Computed values

Formula  Space group  System  Theory  Magnetic moment per atom [Bohr magnetons per atom]  measured
TiAlO3  Pnma  ε_[010] = +3%, uniaxial  vdW-DF2  0.20  -
Ba<sub>2</sub>NiC<sub>2</sub>  P-3m1, #164  -  r2SCAN meta-GGA  0.24  -
Sc5As2Se  Pnma  -  r2SCAN meta-GGA  0.00  -
triiron silicide  Pm-3m, #221  -  r2SCAN meta-GGA  1.89  Fe3Si (DO3, Fm-3m): saturation moment per atom = 1.2 μB (extrapolated to 0 K)
MnPt<sub>4</sub>Cu  P2<sub>1</sub>/m, #11  -  r2SCAN meta-GGA  0.00  -